Calculated properties

compound, symmetry, method, result
Al4Ni3Ru2Ti, "P4mm, no. 99", PBEsol, volume of the conventional unit cell (Z = 1) 126.4 Å³
MoNb, "Pm-3m, no. 221", vdW-DF-cx, volume of the conventional unit cell 32.95 Å³; number of formula units Z 1
B2Se4Sr, "Cccm, no. 66", PBE, volume of the conventional unit cell (28 atoms) 651.0 Å³
eta-carbide CFe6W6, -, r²SCAN, volume of the conventional unit cell 1337 Å³; number of formula units Z 8; volume per atom 12.86 Å³
face-centered cubic W, -, EAM (force field), volume of the conventional unit cell (4 atoms) 70.05 Å³
Cu5FeO4, "P-1, no. 2", HSE06, volume of the conventional unit cell 560.8 Å³; number of formula units Z 4
WRuN, P4/nmm, LDA, volume of the conventional unit cell 66.58 Å³; number of atoms in the cell 6
AlInO3, "R32, no. 155", PET-MAD-S 1.6 (machine-learned potential), "volume of the conventional unit cell (hexagonal axes, Z = 6) 315.9 Å³"
C5H13Cl3N2Mn, "P2_1, no. 4", HSE06+D3, volume of the conventional unit cell 535.5 Å³; number of formula units Z 2
ClLaLiN, "R3m, no. 160", PBEsol, "volume of the conventional unit cell (hexagonal axes, Z = 3) 234.2 Å³"
ordered Al0.25In0.75N, "P-43m, no. 215", PET-OMat-S (machine-learned potential), volume of the conventional unit cell 116.3 Å³; number of atoms in the cell 8; volume per atom 14.54 Å³
Ni5Ta, "P-62m, no. 189", r²SCAN, volume of the conventional unit cell (Z = 1) 69.13 Å³
Cd2Hg2ZnSe5, Cm, HSE06, volume of the conventional unit cell 558.9 Å³; number of atoms in the cell 20
O3P2, "P2_1, no. 4", r²SCAN+rVV10, volume of the conventional unit cell (Z = 4) 279.6 Å³; volume per atom 13.98 Å³
CoCuPdSn, "P3m1, no. 156", LDA, volume of the conventional unit cell 61.26 Å³; number of atoms in the cell 4; volume per atom 15.32 Å³
CuIn3S2Sb2, "P-4m2, no. 115", SevenNet-l3i5 (machine-learned potential), volume of the conventional unit cell (Z = 1) 227.8 Å³; volume per atom 28.48 Å³